Simulation summary

LiNbO3-type magnesium metatitanate by rSCAN => unit cell volume (hexagonal axes) 304.0 Å³, number of atoms in the cell 30, volume per atom 10.13 Å³
VNiRuAl in F-43m by r²SCAN => unit cell volume 204.2 Å³, number of formula units Z 4, volume per atom 12.76 Å³
ThPb in I41/amd by r²SCAN+rVV10 => cell volume 241.8 Å³, number of formula units Z 4, volume per atom 30.23 Å³
Ba3Y2P4 in R-3 by r²SCAN => unit cell volume (hexagonal axes) 7372 Å³, number of atoms in the cell 216, volume per atom 34.13 Å³
IrSnSe4 in C2/m by vdW-DF-cx => conventional cell volume 280.2 Å³, number of atoms in the cell 12
NbWCr2N2 in P4mm by PET-OMat-S (machine-learned potential) => unit cell volume (6 atoms) 66.25 Å³
In2AlN3 in I-4m2 by PW91 => volume of the conventional unit cell 167.6 Å³, number of atoms in the cell 12, volume per atom 13.97 Å³
HfGe in P6_3/mmc by TPSS => unit cell volume (Z = 2) 81.62 Å³, volume per atom 20.40 Å³
Pd3Tl2SeS in R3m by PET-OMAD-S (machine-learned potential) => unit cell volume (hexagonal axes) 415.5 Å³, number of atoms in the cell 21
Sc2Pd2Al in Immm by r²SCAN => volume of the unit cell 182.5 Å³, number of atoms in the cell 10
Al3InN4 in Pmmm by LDA => unit-cell volume (8 atoms) 73.92 Å³, volume per atom 9.240 Å³
Lu2ZrN3 in P-3m1 by HSE => unit cell volume (6 atoms) 76.70 Å³
BeZnP2 in Pca21 by r²SCAN => unit cell volume 259.7 Å³, number of atoms in the cell 16
LaWN2 in P4/mmm by r²SCAN+SOC => volume of the conventional unit cell 57.61 Å³, number of atoms in the cell 4, volume per atom 14.40 Å³
ThSn in Pm-3m by r²SCAN => volume of the unit cell (Z = 1) 58.39 Å³, volume per atom 29.20 Å³
Ti2Si3 in Pmmn by r²SCAN => unit cell volume (10 atoms) 144.3 Å³